Simulation summary

Formula  Method  Remark  Result  experimental value
MgS0.9375Te0.0625–Hg0.5Zn0.5S heterointerface, coherently strained to (001)-oriented ZnSe  HSE06 with spin–orbit coupling  -  electron barrier from the first layer into the second -1.612 eV; hole barrier from the first layer into the second -0.438 eV; calculated first layer's gap 3.630 eV; calculated second layer's gap 1.580 eV  -
β-Al1.25Ga0.75O3–β-AlGaO3 heterointerface, coherently strained to (010)-oriented β-AlGaO3  a dielectric-dependent hybrid with spin–orbit coupling  -  electron barrier from the first layer into the second -0.203 eV; calculated first layer's gap 6.67 eV; calculated second layer's gap 6.41 eV  -
GaAs0.4375Sb0.5625–In0.5Al0.1875Ga0.3125As heterointerface, coherently strained to (001)-oriented InP  HSE06 with spin–orbit coupling  -  electron barrier from the first layer into the second -0.306 eV; hole barrier from the first layer into the second 0.544 eV; calculated first layer's gap 0.693 eV; calculated second layer's gap 0.931 eV  -
SrHfO3–Sr0.5Pb0.5SnO3 heterointerface, coherently strained to (001)-oriented SrHfO3  a dielectric-dependent hybrid with spin–orbit coupling  this method failed a lab check: barrier for electrons  electron barrier from the first layer into the second -2.341 eV  -
In0.8125Al0.1875As–In0.6875Ga0.3125As0.5P0.5 heterointerface, coherently strained to (001)-oriented InP  HSE06 with spin–orbit coupling  -  electron barrier from the first layer into the second 0.0397 eV; hole barrier from the first layer into the second 0.155 eV; calculated first layer's gap 0.751 eV; calculated second layer's gap 0.945 eV  -
Si0.96875Sn0.03125–Si0.46875Ge0.53125 heterointerface, coherently strained to (001)-oriented Si0.5Ge0.5  HSE06 with spin–orbit coupling  -  electron barrier from the first layer into the second 0.397 eV; hole barrier from the first layer into the second -0.256 eV; calculated first layer's gap 0.824 eV; calculated second layer's gap 0.965 eV  -
GaN–In0.125Al0.875N heterointerface, coherently strained to (0001)-oriented GaN  HSE06 with spin–orbit coupling  -  electron barrier from the first layer into the second 0.652 eV; calculated first layer's gap 3.22 eV; calculated second layer's gap 4.34 eV  -
GaSb–InAs heterointerface, coherently strained to (001)-oriented InP0.6875Sb0.3125  HSE06 with spin–orbit coupling  -  electron barrier from the first layer into the second -0.899 eV; hole barrier from the first layer into the second 0.589 eV; calculated first layer's gap 0.610 eV; calculated second layer's gap 0.300 eV  the interface of GaSb with InAs: valence band offset = 0.51 eV (GaSb's edge is the higher, broken-gap lineup; from measured gap break plus InAs gap); the interface of InAs with GaSb: conduction band offset = 0.88 eV (GaSb's edge is the higher, 300 K)
In0.625Al0.375As0.3125P0.6875–In0.3125Ga0.6875As heterointerface, coherently strained to (001)-oriented GaAs  HSE06 with spin–orbit coupling  -  electron barrier from the first layer into the second -0.499 eV; hole barrier from the first layer into the second -0.521 eV; calculated first layer's gap 1.898 eV; calculated second layer's gap 0.878 eV  -
Hg0.25Mg0.75Te/InSb on Hg0.25Mg0.75Te(110)  HSE06 with spin–orbit coupling  this method failed a lab check: barrier for electrons  electron barrier from the first layer into the second -0.541 eV  -
Zn0.6875Mg0.3125S0.625Te0.375/ZnSe on GaAs(001)  HSE06 with spin–orbit coupling  -  electron barrier from the first layer into the second -0.271 eV; hole barrier from the first layer into the second 0.435 eV; calculated first layer's gap 2.154 eV; calculated second layer's gap 2.318 eV  -
AlAs0.5P0.5/Hg0.1875Mg0.8125S0.75Se0.25 on Ge(110)  HSE06 with spin–orbit coupling  this method failed a lab check: barrier for electrons  electron barrier from the first layer into the second -0.376 eV  -
Al0.25Ga0.75As0.625P0.375–Al0.25Ga0.75As heterointerface, coherently strained to (001)-oriented GaAs  HSE06 with spin–orbit coupling  -  electron barrier from the first layer into the second -0.113 eV; hole barrier from the first layer into the second -0.111 eV; calculated first layer's gap 1.847 eV; calculated second layer's gap 1.623 eV  -
In0.8125Al0.1875P–In0.5625Ga0.4375P heterointerface, coherently strained to (001)-oriented In0.5625Ga0.4375P  HSE06 with spin–orbit coupling  -  electron barrier from the first layer into the second -0.020 eV; hole barrier from the first layer into the second -0.028 eV; calculated first layer's gap 1.864 eV; calculated second layer's gap 1.816 eV  -
Si0.25Ge0.75–Si0.5Ge0.5 heterointerface, coherently strained to (001)-oriented Si0.625Ge0.375  HSE06 with spin–orbit coupling  -  electron barrier from the first layer into the second -0.091 eV; hole barrier from the first layer into the second 0.266 eV; calculated first layer's gap 0.790 eV; calculated second layer's gap 0.965 eV  -
In0.25Ga0.75Sb/In0.375Al0.625Sb on In0.25Al0.75Sb(001)  HSE06 with spin–orbit coupling  -  electron barrier from the first layer into the second 0.726 eV; hole barrier from the first layer into the second 0.279 eV; calculated first layer's gap 0.244 eV; calculated second layer's gap 1.25 eV  -
In0.6875Ga0.3125As0.8125Sb0.1875–In0.5625Ga0.4375As0.6875Sb0.3125 heterointerface, coherently strained to (110)-oriented GaSb  HSE06 with spin–orbit coupling  -  electron barrier from the first layer into the second 0.118 eV; hole barrier from the first layer into the second -0.090 eV; calculated first layer's gap 0.101 eV; calculated second layer's gap 0.128 eV  -
GaAs–Al0.375Ga0.625As heterointerface, coherently strained to (001)-oriented AlAs  HSE06 with spin–orbit coupling  -  electron barrier from the first layer into the second 0.292 eV; hole barrier from the first layer into the second 0.223 eV; calculated first layer's gap 1.271 eV; calculated second layer's gap 1.786 eV  -
In0.125Al0.25Ga0.625P0.125Sb0.875–GaSb heterointerface, coherently strained to (001)-oriented AlAs0.125Sb0.875  HSE06 with spin–orbit coupling  -  electron barrier from the first layer into the second -0.097 eV; hole barrier from the first layer into the second -0.157 eV; calculated first layer's gap 0.852 eV; calculated second layer's gap 0.598 eV  -
Al0.25Ga0.75As–Al0.6875Ga0.3125As heterointerface, coherently strained to (001)-oriented GaAs  HSE06 with spin–orbit coupling  -  electron barrier from the first layer into the second 0.078 eV; hole barrier from the first layer into the second 0.253 eV; calculated first layer's gap 1.623 eV; calculated second layer's gap 1.954 eV  -
In0.8125Ga0.1875As0.875Sb0.125–In0.125Al0.875As0.125Sb0.875 heterointerface, coherently strained to (001)-oriented InAs  HSE06 with spin–orbit coupling  -  electron barrier from the first layer into the second 1.34 eV; hole barrier from the first layer into the second -0.107 eV; calculated first layer's gap 0.177 eV; calculated second layer's gap 1.41 eV  -
Si0.9375Sn0.0625/Si0.09375Ge0.90625 on Si(001)  HSE06 with spin–orbit coupling  -  electron barrier from the first layer into the second 0.368 eV; hole barrier from the first layer into the second -0.701 eV; calculated first layer's gap 0.846 eV; calculated second layer's gap 0.513 eV  -
In0.0625Al0.6875Ga0.25N–Al0.0625Ga0.9375N heterointerface, coherently strained to (0001)-oriented GaN  HSE06 with spin–orbit coupling  -  electron barrier from the first layer into the second -0.531 eV; calculated first layer's gap 4.213 eV; calculated second layer's gap 3.346 eV  -
Si/Si0.625Ge0.375 on Ge(001)  HSE06 with spin–orbit coupling  -  electron barrier from the first layer into the second 0.314 eV; hole barrier from the first layer into the second -0.180 eV; calculated first layer's gap 0.469 eV; calculated second layer's gap 0.602 eV  -
Al0.4375Ga0.5625N–Al0.8125Ga0.1875N heterointerface, coherently strained to (0001)-oriented AlN  HSE06 with spin–orbit coupling  -  electron barrier from the first layer into the second 0.523 eV; calculated first layer's gap 4.26 eV; calculated second layer's gap 5.18 eV  -
InAs0.375P0.625–In0.9375Ga0.0625As0.1875P0.8125 heterointerface, coherently strained to (110)-oriented GaAs0.3125Sb0.6875  HSE06 with spin–orbit coupling  -  electron barrier from the first layer into the second 0.027 eV; hole barrier from the first layer into the second 0.072 eV; calculated first layer's gap 0.928 eV; calculated second layer's gap 1.027 eV  -
Al0.125Ga0.875As0.5625Sb0.4375/In0.4375Al0.5625As on InP(001)  HSE06 with spin–orbit coupling  -  electron barrier from the first layer into the second 0.0654 eV; hole barrier from the first layer into the second 0.619 eV; calculated first layer's gap 0.843 eV; calculated second layer's gap 1.53 eV  -
Hg0.25Zn0.3125Mg0.4375S0.75Se0.25–Zn0.875Cd0.125S0.6875Te0.3125 heterointerface, coherently strained to (001)-oriented ZnSe  HSE06 with spin–orbit coupling  -  electron barrier from the first layer into the second 0.374 eV; hole barrier from the first layer into the second -0.812 eV; calculated first layer's gap 2.385 eV; calculated second layer's gap 1.947 eV  -
CdS0.3125Se0.6875–GaSb heterointerface, coherently strained to (110)-oriented GaSb  HSE06 with spin–orbit coupling  this method failed a lab check: barrier for electrons  electron barrier from the first layer into the second 0.692 eV  -
Ba0.5Ca0.5ZrO3–La0.5Bi0.5In0.5Y0.5O3 heterointerface, coherently strained to (001)-oriented La0.5Bi0.5In0.5Y0.5O3  a dielectric-dependent hybrid with spin–orbit coupling  this method failed a lab check: barrier for electrons  electron barrier from the first layer into the second -0.281 eV  -
CdS0.125Te0.875–Cd0.875Mg0.125Se0.1875Te0.8125 heterointerface, coherently strained to (110)-oriented CdTe  HSE06 with spin–orbit coupling  -  electron barrier from the first layer into the second 0.0993 eV; hole barrier from the first layer into the second 0.108 eV; calculated first layer's gap 1.06 eV; calculated second layer's gap 1.27 eV  -
CdS0.375Se0.625–CdSe0.6875Te0.3125 heterointerface, coherently strained to (001)-oriented GaSb  HSE06 with spin–orbit coupling  -  electron barrier from the first layer into the second 0.0881 eV; hole barrier from the first layer into the second -0.542 eV; calculated first layer's gap 1.54 eV; calculated second layer's gap 1.09 eV  -